First-principles data

compound, symmetry, theory, result
RbCN, "Pmmn, No. 59", r2SCAN, unit cell volume 157.5 Å³; number of formula units Z 2; volume per atom 26.25 Å³
KSr2Ca3, "P4/mmm, No. 123", r2SCAN, unit cell volume (Z = 1) 310.0 Å³; volume per atom 51.66 Å³
cubic barium fluoride, "Fm-3m, No. 225", PBEsol, unit cell volume (Z = 4) 230.4 Å³
BaErMn2O5, "P4/nmm, No. 129", r2SCAN+U, unit cell volume (18 atoms) 232.7 Å³
Sc2Se3, Immm, PBEsol, unit cell volume 310.6 Å³; number of atoms in the cell 10
MgNi2Bi, Fm-3m, r2SCAN, unit cell volume 249.4 Å³; number of atoms in the cell 16
C4BiSbO6, "Cm, No. 8", MACE-MPA-0+D3(BJ) (machine-learned potential), unit cell volume (24 atoms) 348.7 Å³
Cs2Hg, P42/mnm, r2SCAN, unit cell volume 464.0 Å³; number of formula units Z 2